Computed values

Q: What does r²SCAN+rVV10 give for Cs2AgH (No. 166)?
A: The total spin moment per formula unit is 0.00 μB.